Simulation summary

Crystal & Symmetry & Method & Cell volume V (19 atoms) [Å³] \\
\hline
Dy$_4$FeNi$_2$Si$_{12}$ & No. 25 & PBE & 322.4 \\